When the lithium rhodium germanide Li₃RhGe (space group No. 160) is calculated with r2SCAN+rVV10, the theoretical density is 4.72 g/cm³, the cohesive energy of the solid is 3.36 eV per atom and the N(EF) is 0.333 per eV per atom.
We ran DFT (PBEsol) on ordered Ta₀.₅Nb₀.₅P (space group No. 123) and found that its softest optical mode frequency at q = 0 (negative if unstable) is -125.6 cm⁻¹.
When pyrochlore thallium niobate is calculated with r2SCAN meta-GGA, the mean atomic volume is 15.2 Å³/atom.
We ran r2SCAN+U on neutral Vac_O in copper(II) dichromate (space group No. 63) (oxygen chemical potential at its upper limit) and found that its energy of formation is 2.30 eV.
We ran DFT-LDA on anatase-type stannic oxide (remark: doubtful: it includes the strain energy of another functional's geometry) and found that its E − E_rutile is 90.64 meV atom⁻¹.
We ran r2SCAN meta-GGA on B1 Mg1 Ni2 O5 (space group No. 10) and found that its E_f is -1.97 eV per atom.
When Cl1 F4 Mn1 Sb1 (space group No. 2) is calculated with r2SCAN+rVV10, the theoretical bandgap is 3.72 eV.
Experimentally, GaF3 (R-3c) has a band gap of 9.8 eV. When gallium trifluoride (space group No. 167) is calculated with GLLB-SC, the theoretical bandgap is 8.97 eV.
When F8 Hg3 Mo1 O2 Ti1 (space group No. 7) (gap: G0W0, wavelength: 589, thickness: 500) is calculated with an independent-particle absorption spectrum (r2SCAN, shifted to G0W0's gap), the theoretical energy of the absorption threshold above the fundamental gap is 0.04 eV, the real refractive index (589 nm) is 1.92 and the birefringence value (Δn) at λ = 589 nm is 0.376.
When the gold thallium silicide Au₃TlSi (space group No. 38) is calculated with r2SCAN meta-GGA, the theoretical density is 12.58 g/cm³, the E_hull (compound itself excluded from the hull) is -22 meV atom⁻¹, the cohesive energy of the solid is 3.49 eV per atom and the N(EF) is 0.153 per eV per atom.
When the cesium lanthanum iodide CsLa₂I₅ (space group No. 12) is calculated with r2SCAN+rVV10, the theoretical density is 5.22 g/cm³, the E_hull (compound itself excluded from the hull) is 111 meV atom⁻¹, the cohesive energy of the solid is 3.64 eV per atom and the N(EF) is 0.42 per eV per atom.
When At1 Bi1 Ge1 (space group No. 166) is calculated with rev-vdW-DF2, the mean atomic volume is 36.5 Å³/atom.
When In4GaP5 (space group C2) is calculated with r2SCAN meta-GGA, the theoretical density is 4.62 g/cm³, the E_hull (compound itself excluded from the hull) is 12 meV atom⁻¹ and the cohesive energy of the solid is 3.33 eV per atom.
When intermetallic Ni₂Ga₃ (space group No. 164) is calculated with r2SCAN meta-GGA, the theoretical density is 7.98 g/cm³, the E_hull (compound itself excluded from the hull) is -41 meV atom⁻¹, the cohesive energy of the solid is 3.99 eV per atom and the N(EF) is 0.26 per eV per atom.
We ran r2SCAN meta-GGA on Zr3InC (space group Pm-3m) and found that its theoretical density is 6.98 g/cm³, its E_hull (compound itself excluded from the hull) is 37 meV atom⁻¹, its cohesive energy of the solid is 6.06 eV per atom and its N(EF) is 0.45 per eV per atom.
We ran the learned potential PET-MAD, at its own relaxed structure and not DFT's on intermetallic Li₃InSn₂ (space group No. 63) and found that its MLIP-relaxed volume is 24.27 Å³/atom, its MLIP formation energy (MLIP-relaxed structures) is -0.255 eV per atom and its energy relative to competing phases from a machine-learning potential at its own optimized geometries is 119 meV atom⁻¹.